Calculated properties

formula	symmetry	functional	remark	result
rhombohedral Rh$_{2}$O$_{3}$	R-3c	HSE06	-	unit cell volume (hexagonal axes, 30 atoms) 312.3 Å³
CsRb3Mg4P4	I4mm	PBEsol	-	unit cell volume 641.9 Å³; number of formula units Z 2
monoclinic Pt$_{3}$NiGeSi$_{3}$	Pm	PBEsol	-	unit cell volume (8 atoms) 116.0 Å³
triclinic C$_{30}$H$_{20}$	P-1	PET-OMAD-S+D3(BJ) (machine-learned potential)	-	unit cell volume (100 atoms) 932.3 Å³
cubic LiAl$_{31}$	Pm-3m	r2SCAN	-	unit cell volume (Z = 1) 513.9 Å³
monoclinic FeBi$_{2}$SnO$_{6}$	Cm	PBE	not the ground state	unit cell volume (20 atoms) 300.9 Å³
monoclinic Co$_{6}$HfZr$_{2}$Si$_{6}$	C2/m	r2SCAN	-	unit cell volume (30 atoms) 395.9 Å³
monoclinic Pb$_{2}$TiF$_{8}$	C2/m	LDA	-	unit cell volume 325.2 Å³; number of formula units Z 2; volume per atom 14.78 Å³
monoclinic SrMnO$_{3}$	C2/c	r2SCAN+U	-	unit cell volume (20 atoms) 249.6 Å³
La2VCrO6	P4/mmm	PET-OMat-S (machine-learned potential)	-	unit cell volume (10 atoms) 122.5 Å³; volume per atom 12.25 Å³
Ag3Cu2F7	I4/mmm	r2SCAN+U	-	unit cell volume (Z = 2) 316.3 Å³
tetragonal Sr$_{3}$Fe$_{2}$O$_{4}$F$_{2}$	I4/mmm	PET-OMat-S (machine-learned potential)	-	unit cell volume (22 atoms) 330.7 Å³
Cu2Ag	P-3m1	MS-PBEl	-	unit cell volume (Z = 2) 80.39 Å³
cubic Ta$_{3}$HfC$_{4}$	Pm-3m	PET-MAD-S 1.6 (machine-learned potential)	-	unit cell volume 90.97 Å³; number of atoms in the cell 8; volume per atom 11.37 Å³
tetragonal AlCrTaO$_{6}$	P4$_{2}$nm	r2SCAN+U	-	unit cell volume 180.2 Å³; number of formula units Z 2
monoclinic MgPdZn$_{3}$	P2$_{1}$/m	r2SCAN	-	unit cell volume 157.2 Å³; number of atoms in the cell 10; volume per atom 15.72 Å³